With r²SCAN+rVV10 with HSE06 band edges, we obtain for the cubic CdS(110)/cubic ThNiSn(110) heterojunction a valence band lineup (film measured from the substrate) of -1.83 eV and a conduction band lineup (film measured from the substrate) of 0.05 eV.
Calculations on R-3m YOF(0001) on Pnma YCuS2(001) with r²SCAN+rVV10 with HSE06 band edges yield a valence band lineup (film measured from the substrate) of -1.34 eV and a conduction band lineup (film measured from the substrate) of 2.66 eV.
With r²SCAN+rVV10 with HSE06 band edges, we obtain for the cubic ZrO₂(111)/hexagonal K₃Bi(0001) heterojunction a valence band lineup (film measured from the substrate) of -4.73 eV and a conduction band lineup (film measured from the substrate) of 0.0932 eV.
Calculations on P-31m CaSb2O6(10-12) on I-4 ZnGa2S4(100) with r²SCAN+rVV10 with HSE06 band edges yield a valence band lineup (film measured from the substrate) of -2.22 eV and a conduction band lineup (film measured from the substrate) of -0.987 eV.
With r²SCAN+rVV10 with HSE06 band edges, we obtain for the tetragonal MgF₂(100)/tetragonal PrSF(001) heterojunction (remark: 4f levels left out) a valence band lineup (film measured from the substrate) of -4.73 eV and a conduction band lineup (film measured from the substrate) of 2.82 eV.
With r²SCAN+rVV10 with dielectric-dependent hybrid r²SCAN band edges, we obtain for the tetragonal AlInP₂(112) [zincblende (110)]/tetragonal MgGeAs₂(110) heterojunction (remark: not checked against measurements) a valence band lineup (film measured from the substrate) of -0.32 eV and a conduction band lineup (film measured from the substrate) of 0.36 eV.
Calculations on the cubic SrF₂(110)/cubic InP(110) heterojunction with r²SCAN+rVV10 with HSE06 band edges yield a valence band lineup (film measured from the substrate) of -5.02 eV and a conduction band lineup (film measured from the substrate) of 2.67 eV. Experiment gives the interface of SrF2 with InP a valence band offset of 6.4 eV (in size, (001) face, photoemission) and a conduction band offset of 3.46 eV (in size, (001) face, photoemission).
Calculations on P-3m1 MgI2(0001) on P21/m V2O5(001) with r²SCAN+rVV10 with HSE06 band edges yield a valence band lineup (film measured from the substrate) of 2.38 eV and a conduction band lineup (film measured from the substrate) of 3.68 eV.
With r²SCAN+rVV10 with HSE06 band edges, we obtain for the orthorhombic GeSe(100)/cubic AlAs(110) heterojunction a valence band lineup (film measured from the substrate) of 0.476 eV and a conduction band lineup (film measured from the substrate) of -0.172 eV.
Calculations on the orthorhombic PbO(100)/orthorhombic Ca₂Si(001) heterojunction with r²SCAN+rVV10 with HSE06 band edges yield a valence band lineup (film measured from the substrate) of -2.62 eV and a conduction band lineup (film measured from the substrate) of -0.40 eV.
Calculations on the rhombohedral BiFeO₃(112̄0)/cubic BaSnO₃(110) heterojunction with r²SCAN+rVV10 with HSE06 band edges yield a valence band lineup (film measured from the substrate) of 1.07 eV and a conduction band lineup (film measured from the substrate) of 1.86 eV.
With r²SCAN+rVV10 with HSE06 band edges, we obtain for Pn-3m SiC2N4(110) on F-43m GaN(110) a valence band lineup (film measured from the substrate) of -1.57 eV and a conduction band lineup (film measured from the substrate) of 0.988 eV.
Calculations on the rhombohedral NaTmS₂(0001)/hexagonal BN(0001) heterojunction with r²SCAN+rVV10 with HSE06 band edges (remark: 4f levels left out) yield a valence band lineup (film measured from the substrate) of 3.18 eV and a conduction band lineup (film measured from the substrate) of 0.83 eV.
With r²SCAN+rVV10 with HSE06 band edges, we obtain for the rhombohedral Ba₂PCl(011̄2)/hexagonal MoTe₂(0001) heterojunction, lattice match 2 a valence band lineup (film measured from the substrate) of 0.609 eV and a conduction band lineup (film measured from the substrate) of 1.22 eV.
With r²SCAN+rVV10 with HSE06 band edges, we obtain for the cubic AgCl(100)/orthorhombic SrSnO₃(010) heterojunction a valence band lineup (film measured from the substrate) of 1.14 eV and a conduction band lineup (film measured from the substrate) of -0.0790 eV.
Calculations on the orthorhombic Ca₂SnO₄(010)/orthorhombic LaGaO₃(110) heterojunction with r²SCAN+rVV10 with HSE06 band edges yield a valence band lineup (film measured from the substrate) of -0.0612 eV and a conduction band lineup (film measured from the substrate) of -1.09 eV.
Calculations on the tetragonal SrO₂(001)/hexagonal GaN(101̄0) heterojunction with r²SCAN+rVV10 with HSE06 band edges yield a valence band lineup (film measured from the substrate) of -0.66 eV and a conduction band lineup (film measured from the substrate) of 0.84 eV.
With DFT-HSE06, we obtain for I-42d AgInS2(101) on I-42d ZnSnP2(101), fit 2 (remark: this method missed its lab check) a valence band lineup (film measured from the substrate) of -0.32 eV and a conduction band lineup (film measured from the substrate) of -0.58 eV.
Calculations on the orthorhombic P(010)/cubic AlP(110) heterojunction with r²SCAN+rVV10 with HSE06 band edges yield a valence band lineup (film measured from the substrate) of 1.46 eV and a conduction band lineup (film measured from the substrate) of -0.412 eV.
With r²SCAN+rVV10 with HSE06 band edges, we obtain for Pnnm InS(010) on R-3m Sr2NI(10-14) a valence band lineup (film measured from the substrate) of 0.472 eV and a conduction band lineup (film measured from the substrate) of -0.440 eV.
With r²SCAN+rVV10 with HSE06 band edges, we obtain for the rhombohedral RbTbS₂(101̄4)/rhombohedral CaPtF₆(011̄2) heterojunction (remark: 4f levels left out) a valence band lineup (film measured from the substrate) of 2.86 eV and a conduction band lineup (film measured from the substrate) of 1.34 eV.
Calculations on the cubic NaH(100)/tetragonal Sr₄As₂O(001) heterojunction with r²SCAN+rVV10 with HSE06 band edges yield a valence band lineup (film measured from the substrate) of -1.54 eV and a conduction band lineup (film measured from the substrate) of 1.61 eV.
With r²SCAN+rVV10 with HSE06 band edges, we obtain for Pbcm TlF(100) on Fdd2 TiP2S6(100) a valence band lineup (film measured from the substrate) of 0.88 eV and a conduction band lineup (film measured from the substrate) of 2.05 eV.
With DFT-HSE06, we obtain for F-43m ZnSe(100) on P-4m2 InGaP2(001) [zincblende (100)], fit 4 (remark: not checked against measurements) a valence band lineup (film measured from the substrate) of -0.13 eV and a conduction band lineup (film measured from the substrate) of 0.42 eV.